{"formula": "O'3-NaNiO2", "xc": "r2SCAN0", "unit cell volume [Å³]": 76.56, "number of formula units Z": 2}
{"formula": "elpasolite Cs2NaLaCl6", "xc": "r2SCAN+rVV10", "cell volume V [Å³]": 1289, "number of atoms in the cell": 40}